- inverse spinel nickel aluminum oxide (space group Imma): r2SCAN+U (remark: has imaginary modes) lowest phonon frequency ω_min (imaginary shown as negative) -125 cm^-1, ω_max 818 cm^-1, maximum longitudinal phonon frequency at the Gamma point 810 cm^-1
- La4CaTe5 (space group I4/m): r2SCAN+rVV10 ωp 3.83 eV, vF,rms 5.71 ×10⁵ m/s, ρ0 × λ 20.2 ×10⁻¹⁶ Ω m², smallest intraband plasma frequency 3.57 eV, ħω_p (max) 4.32 eV, best-axis ρλ 16.3 ×10⁻¹⁶ Ω m²
- CdTmCsTe3 (space group Cmcm), T = 300 K: r2SCAN+rVV10 lattice thermal conductivity 1.1 W m-1 K-1, lattice thermal conductivity without isotope scattering 1.1 W m-1 K-1, lattice thermal conductivity at a grain size of 100 nm 0.88 W m-1 K-1, phonon thermal diffusivity Dph 0.99 mm²/s, CV/V 1.12 MJ/(m³ K), specific-heat-weighted anharmonic phonon linewidth in percent of frequency 2.0
- Al3Ag12Mg (space group P4/mmm): DFT-r2SCAN Ag 4d PDOS per atom integrated over occupied states 9.8, centroid of the occupied Ag 4d PDOS (EF = 0) -5.23 eV, Al 3p PDOS per atom integrated over occupied states 2.6, centroid of the occupied Al 3p PDOS (EF = 0) -3.46 eV
- ZnInAsSe (space group R3m), electrons: HSE06 with spin–orbit coupling Seebeck coefficient at room temperature and a carrier concentration of 1e+18 cm⁻³ -185 μV/K, Seebeck coefficient at room temperature and a carrier concentration of 1e+19 cm⁻³ -59 μV/K
- Ta5Mo2 (space group C2/m): DFT-r2SCAN ρλ figure of merit along the worst transport axis 11.0 ×10⁻¹⁶ Ω m²
- Ni10CoMn (space group C2/m): WC magnetization M 0.92 μB/atom
- SrBaRb2Cl6 (space group P21/c): r2SCAN+rVV10 size of the Ba NMR quadrupolar coupling CQ 10.1 MHz, highest nuclear quadrupole resonance frequency of barium 5.09 MHz, principal component of the electric field gradient at the strontium site 0.87 ×10²¹ V/m², EFG asymmetry parameter η at the Sr site 0.76, size of the Sr NMR quadrupolar coupling CQ 6.41 MHz, highest nuclear quadrupole resonance frequency of strontium 1.02 MHz
- CuAgGeSe3 (110) surface (space group Cc): DFT-r2SCAN specific surface energy 0.31 J/m²
- MgIn2Se4 (space group Fd-3m): r2SCAN with spin–orbit coupling Eg (r2SCAN+SOC) 1.43 eV
- VBrCl3 (space group P21/m): r2SCAN+U+rVV10 V 3d PDOS per atom integrated over occupied states 3.5, centroid of the occupied V 3d PDOS (E_VBM = 0) -3.23 eV, Br 4p PDOS per atom integrated over occupied states 5.2, centroid of the occupied Br 4p PDOS (E_VBM = 0) -2.48 eV, Cl 3p PDOS per atom integrated over occupied states 5.3, centroid of the occupied Cl 3p PDOS (E_VBM = 0) -3.17 eV
- ZnAu2PdBa8 (space group P2/m): DFT-r2SCAN principal component of the electric field gradient at the palladium site -2.78 ×10²¹ V/m², size of the Pd NMR quadrupolar coupling CQ 44.4 MHz, highest nuclear quadrupole resonance frequency of palladium 13.0 MHz, principal component of the electric field gradient at the zinc site 1.82 ×10²¹ V/m²
- Hf3Te2 (001) [I4/mmm]/NbN (10-10) [P-6m2] stack: r2SCAN+rVV10 ideal work of separation (W_sep) 0.51 J/m², shortest interfacial contact distance 3.11 angstrom, contact potential across the interface -1.44 eV
- MoN (10-11) [P63mc]/Ta (110) [Im-3m] stack: r2SCAN+rVV10 ideal work of separation (W_sep) 4.91 J/m², shortest interfacial contact distance 1.98 angstrom, contact potential across the interface -1.01 eV
- Zn3Cu2 (space group Imma): DFT-r2SCAN mean Bader atomic volume of copper 12.8 Å^3, mean Bader atomic volume of zinc 14.2 Å^3
- tetragonal silver thiogallate, Ga-on-S antisite defect: DFT-HSE06 (remark: further charges may be stable) (3+/+) charge transition level above the VBM 0.30 eV, (3+/+) charge transition level below the CBM 1.94 eV, (+/0) charge transition level above the VBM 1.31 eV, (+/0) charge transition level below the CBM 0.94 eV, (0/−) charge transition level above the VBM 1.81 eV, (0/−) charge transition level below the CBM 0.44 eV
- C14H13Cl2NO3 (space group P-1): r2SCAN+rVV10 E_hull 321 meV per atom, cohesive energy per atom 4.85 eV/atom, mass density 1.54 g/cm3
- Gd2W4O15 (space group P21/c): r2SCAN shifted to the HSE06 gap principal refractive index at 589 nm (axis inclined 45° to c) 1.90, index of refraction for b-polarized light (589 nm) 1.96, principal refractive index at 589 nm (29° from a) 1.96
- BiYSr2O6 (space group R-3): DFT-r2SCAN Y 4d PDOS per atom integrated over occupied states 1.3, centroid of the occupied Y 4d PDOS (E_VBM = 0) -1.95 eV, Bi 6s PDOS per atom integrated over occupied states 0.9, centroid of the occupied Bi 6s PDOS (E_VBM = 0) -8.00 eV, Bi 6p PDOS per atom integrated over occupied states 1.1, centroid of the occupied Bi 6p PDOS (E_VBM = 0) -3.44 eV
- MgV4Sb2P6O24 (space group C2): r2SCAN+U size of the Sb NMR quadrupolar coupling CQ 177 MHz, highest nuclear quadrupole resonance frequency of antimony 52.9 MHz
- Ga2BiOF7 (space group Imm2): r2SCAN shifted to the HSE06 gap direct absorption edge (α = 1 μm⁻¹) 6.02 eV, calculated absorption threshold measured from the band-gap energy 0.02 eV, direct absorption edge (α = 10 μm⁻¹) 6.13 eV, α_direct at λ = 589 nm 0.00 per μm, ideal solar conversion efficiency of a 0.5 micron thick PV cell without phonon-assisted absorption 0.0 %
- LiSi2N3 (space group Cmc21): AFQMC on cohesion (with the RPA's size correction) E_coh (AFQMC) 5.62 eV/atom, correlation fraction of the cohesive energy (E_coh^corr/E_coh) 36 %
- Bi6Ba8O21 (space group P-1): DFT-r2SCAN difference in %R between polarizations (λ = 633 nm) 4 points, average interband ε2 from 800 to 2500 nm 2.5, mean absorption cross section per unit volume of a small sphere in water at wavelengths from 700 to 1350 nm 5.1 μm² per μm³, mean absorption cross section per unit volume of a small sphere in water at wavelengths from 400 to 700 nm 10.1 μm² per μm³
- AgAu2Pd4 (space group P1), neutral vacancy on the Pd sublattice (site 8 of 8), 28-atom simulation cell, with respect to the elemental phases: PET-OMAD-S (machine-learned potential) formation energy 1.37 eV